{"formula": "NaMnAsO₄", "sg": "Pnma, No. 62", "xc": "r2SCAN+U", "magnetic moment [μB per formula unit]": 0.00}